Simulation summary

## Mn<sub>2</sub>FeIr (I4/mmm, No. 139)
r2SCAN results
atomization energy per atom: 4.79 eV atom⁻¹
DOS(E<sub>F</sub>): 0.62 per eV per atom
unenhanced Sommerfeld coefficient γ: 5.80 mJ/(mol K²)
calculated density: 11.26 g/cm³
formation energy E<sub>f</sub> calculated with spin–orbit coupling (SOC): -0.231 eV atom⁻¹

## Zr<sub>5</sub>Pt<sub>3</sub> (P6<sub>3</sub>/mcm, No. 193)
a learned potential, harmonic, on a structure that the potential relaxed and DFT didn't results
first phononic band gap edge ratio from a machine-learned interatomic potential (upper/lower, 1 when there is no gap): 1
zero-point vibrational energy (ZPVE) from a machine-learning interatomic potential: 24.0 meV per atom
MLIP vibrational entropy S<sub>vib</sub> at 298 K: 315.2 J/(mol K)

## PtAl alloyed with In at 6 of 12 Al positions
r2SCAN results
remark: it fails the test of stability
relative formation volume: -10.4 %
enthalpy of formation from the elements: -0.794 eV/atom
energy with respect to the most stable combination of other phases: 0.057 eV/atom

## V2C (P-3m1)
PBEsol+DMFT results
Sommerfeld parameter γ: 3.111 mJ/(mol K²)
experiment: VC0.5 (alloy, orthorhombic, Pbcn): Sommerfeld coefficient = 2.27 mJ/(mol K²)

## CaYPdPt (Amm2, No. 38)
r2SCAN results
energy above the hull (EAH): 20 meV per atom
atomization energy per atom: 4.99 eV atom⁻¹
DOS(E<sub>F</sub>): 0.42 per eV per atom
unenhanced Sommerfeld coefficient γ: 3.96 mJ/(mol K²)
calculated density: 7.94 g/cm³
formation energy E<sub>f</sub> calculated with spin–orbit coupling (SOC): -0.965 eV atom⁻¹

## Pd<sub>2</sub>Al<sub>3</sub> alloyed with Pb at 4 of 12 Al positions
r2SCAN results
remark: it fails the test of stability
relative formation volume: 0.81 %
enthalpy of formation from the elements: -0.5273 eV/atom
energy with respect to the most stable combination of other phases: 0.2195 eV/atom

## amorphous Sn<sub>0.73</sub>Ga<sub>0.17</sub>In<sub>0.1</sub>O<sub>1.865</sub>
r2SCAN+rVV10 results
remark: a learned potential made the glass
vibrational entropy at 300 K: 2.38 k_B per atom
phonon zero-point energy: 68.5 meV per atom

## Rb2SeCl6 (Fm-3m)
r2SCAN+rVV10 results
phonon entropy at 50 K: 63.9 J/(mol K)
phonon entropy at 100 K: 155.7 J/(mol K)
phonon entropy at 200 K: 283.5 J/(mol K)
phonon entropy at 298 K: 367.2 J/(mol K)
phonon entropy at 600 K: 520.2 J/(mol K)
phonon entropy at 1000 K: 634.5 J/(mol K)

## ZrPt<sub>7</sub>Si<sub>2</sub> (I4/mmm, No. 139)
r2SCAN results
energy above the hull (EAH): 3 meV per atom
atomization energy per atom: 6.42 eV atom⁻¹
DOS(E<sub>F</sub>): 0.21 per eV per atom
unenhanced Sommerfeld coefficient γ: 5.0 mJ/(mol K²)
calculated density: 15.94 g/cm³
formation energy E<sub>f</sub> calculated with spin–orbit coupling (SOC): -0.897 eV atom⁻¹

## NASICON-type CsZr<sub>2</sub>(PO<sub>4</sub>)<sub>3</sub>
r2SCAN results
molar heat capacity at constant volume at 50 K: 59 J/(mol K)
molar heat capacity at constant volume at 100 K: 137 J/(mol K)
molar heat capacity at constant volume at 200 K: 239 J/(mol K)
molar heat capacity at constant volume at 298 K: 301 J/(mol K)
molar heat capacity at constant volume at 600 K: 391 J/(mol K)
molar heat capacity at constant volume at 1000 K: 425 J/(mol K)

## orthorhombic RuB<sub>2</sub>(110) surface, 4.9 Å thick layer
PBEsol+DMFT results
Sommerfeld parameter γ: 3.270 mJ/(mol K²)

## chalcopyrite CdGeP2 (I-42d)
r2SCAN results
frequency of the lowest Γ-point optical mode (negative values denote imaginary frequencies): 64.85 cm-1
linear CTE α<sub>avg</sub> (300 K): 5.454 10⁻⁶/K
Gruneisen gamma at 300 K: 0.739
C<sub>p</sub> at 300 K: 89.24 J/(mol K)
S_298.15: 119.56 J/(mol K)
experiment: linear thermal expansion coefficient = 3.2 10⁻⁶/K (300 K), standard entropy = 135.6 J/(mol K)

## K<sub>2</sub>CrH<sub>2</sub>F<sub>8</sub> (P2<sub>1</sub>/c, No. 14)
r2SCAN+U results
molar heat capacity at constant volume at 50 K: 72 J/(mol K)
molar heat capacity at constant volume at 100 K: 140 J/(mol K)
molar heat capacity at constant volume at 200 K: 208 J/(mol K)
molar heat capacity at constant volume at 298 K: 243 J/(mol K)
molar heat capacity at constant volume at 600 K: 286 J/(mol K)
molar heat capacity at constant volume at 1000 K: 303 J/(mol K)

## YMg5Pd (Cmcm)
r2SCAN results
energy above the hull (EAH): 0.0 meV per atom
atomization energy per atom: 2.71 eV atom⁻¹
DOS(E<sub>F</sub>): 0.38 per eV per atom
unenhanced Sommerfeld coefficient γ: 6.23 mJ/(mol K²)
calculated density: 3.41 g/cm³

## Co<sub>3</sub>Pt<sub>5</sub> (P4/mmm, No. 123)
PBEsol+DMFT results
Sommerfeld parameter γ: 131.60 mJ/(mol K²)

## ZrWCoSi<sub>2</sub> (I-4m2, No. 119)
PBEsol+DMFT results
Sommerfeld parameter γ: 21.505 mJ/(mol K²)

## Sr<sub>2</sub>AuSi<sub>3</sub> (Fmmm, No. 69)
r2SCAN results
energy above the hull (EAH): 0.0 meV per atom
atomization energy per atom: 4.19 eV atom⁻¹
DOS(E<sub>F</sub>): 0.11 per eV per atom
unenhanced Sommerfeld coefficient γ: 1.62 mJ/(mol K²)
calculated density: 5.36 g/cm³
formation energy E<sub>f</sub> calculated with spin–orbit coupling (SOC): -0.705 eV atom⁻¹

## SrCu<sub>3</sub>Ge (P4/nmm, No. 129)
r2SCAN results
energy above the hull (EAH): 94 meV per atom
atomization energy per atom: 3.67 eV atom⁻¹
DOS(E<sub>F</sub>): 0.49 per eV per atom
unenhanced Sommerfeld coefficient γ: 5.80 mJ/(mol K²)
calculated density: 6.45 g/cm³

## La6MgFe2 (Immm)
r2SCAN results
energy above the hull (EAH): 103 meV per atom
atomization energy per atom: 3.78 eV atom⁻¹
DOS(E<sub>F</sub>): 0.86 per eV per atom
unenhanced Sommerfeld coefficient γ: 18.18 mJ/(mol K²)
calculated density: 5.81 g/cm³

## BaCo<sub>4</sub>Sb<sub>2</sub>O<sub>12</sub> (I4/m, No. 87)
r2SCAN+U results
molar heat capacity at constant volume at 50 K: 36 J/(mol K)
molar heat capacity at constant volume at 100 K: 106 J/(mol K)
molar heat capacity at constant volume at 200 K: 241 J/(mol K)
molar heat capacity at constant volume at 298 K: 331 J/(mol K)
molar heat capacity at constant volume at 600 K: 428 J/(mol K)
molar heat capacity at constant volume at 1000 K: 456 J/(mol K)

## PuAm<sub>2</sub>O<sub>6</sub> (P-3m1, No. 164)
r2SCAN+U results
energy above the hull (EAH): 7 meV per atom
DOS(E<sub>F</sub>): 0.58 per eV per atom
unenhanced Sommerfeld coefficient γ: 12.33 mJ/(mol K²)
calculated density: 11.67 g/cm³
DOS at E<sub>F</sub> with SOC: 0.69 per eV per atom

## Cr<sub>3</sub>Ga (Pm-3n, No. 223)
r2SCAN results
specific heat capacity at 300 K: 0.426 kJ/(kg K)
electronic part of the specific heat: 1.2 J/(mol K)

## TaPd<sub>8</sub> (I4/mmm, No. 139)
PBEsol+DMFT results
Sommerfeld parameter γ: 7.677 mJ/(mol K²)

## Mn<sub>2</sub>Pd<sub>3</sub>Pt<sub>2</sub> (C2/m, No. 12)
r2SCAN results
energy above the hull (EAH): 41 meV per atom
atomization energy per atom: 4.73 eV atom⁻¹
DOS(E<sub>F</sub>): 0.81 per eV per atom
unenhanced Sommerfeld coefficient γ: 13.44 mJ/(mol K²)
calculated density: 13.02 g/cm³
formation energy E<sub>f</sub> calculated with spin–orbit coupling (SOC): -0.414 eV atom⁻¹

## CdAl4P4Se (R3m)
r2SCAN results
phonon entropy at 50 K: 25 J/(mol K)
phonon entropy at 100 K: 74 J/(mol K)
phonon entropy at 200 K: 172 J/(mol K)
phonon entropy at 298 K: 250 J/(mol K)
phonon entropy at 600 K: 410 J/(mol K)
phonon entropy at 1000 K: 534 J/(mol K)

## TiV3Pb2Ge2 (P3m1)
PBEsol+DMFT results
Sommerfeld parameter γ: 28.592 mJ/(mol K²)

## La<sub>2</sub>ScZrO (P4/mmm, No. 123)
r2SCAN results
energy above the hull (EAH): 70 meV per atom
atomization energy per atom: 5.30 eV atom⁻¹
DOS(E<sub>F</sub>): 0.37 per eV per atom
unenhanced Sommerfeld coefficient γ: 4.35 mJ/(mol K²)
calculated density: 5.99 g/cm³

## ordered Ta<sub>0.25</sub>Nb<sub>0.75</sub>Mn (P4/mmm, No. 123)
r2SCAN results
atomization energy per atom: 5.04 eV atom⁻¹
DOS(E<sub>F</sub>): 0.29 per eV per atom
unenhanced Sommerfeld coefficient γ: 1.36 mJ/(mol K²)
calculated density: 9.95 g/cm³
formation energy E<sub>f</sub> calculated with spin–orbit coupling (SOC): -0.021 eV atom⁻¹

## L12 LiAu<sub>3</sub>
r2SCAN results
energy above the hull (EAH): 0.0 meV per atom
atomization energy per atom: 3.33 eV atom⁻¹
DOS(E<sub>F</sub>): 0.29 per eV per atom
unenhanced Sommerfeld coefficient γ: 2.76 mJ/(mol K²)
calculated density: 15.23 g/cm³
formation energy E<sub>f</sub> calculated with spin–orbit coupling (SOC): -0.376 eV atom⁻¹

## anti-NiAs-type NbN, P = 2.5 GPa
PBEsol results
S_298.15: 30.32 J/(mol K)
experiment: NbN (phase not stated) at ambient pressure: standard entropy = 34.5 J/(mol K) (298 K)

## Y<sub>2</sub>CoNi<sub>4</sub>Si<sub>3</sub> (P-4m2, No. 115), constrained to the Y<sub>2</sub>CoNi<sub>4</sub>Ge<sub>3</sub> lattice
PBEsol+DMFT results
Sommerfeld parameter γ: 52.53 mJ/(mol K²)

## BaIrAl (Pnma, No. 62)
r2SCAN results
energy above the hull (EAH): 200 meV per atom
atomization energy per atom: 4.74 eV atom⁻¹
DOS(E<sub>F</sub>): 0.48 per eV per atom
unenhanced Sommerfeld coefficient γ: 3.39 mJ/(mol K²)
calculated density: 7.61 g/cm³
formation energy E<sub>f</sub> calculated with spin–orbit coupling (SOC): -0.463 eV atom⁻¹